At the hybrid DFT (HSE06) level, V₂Nb₂CN₃ [P4mm] shows a volume per atom of 9.7 Å³ per atom.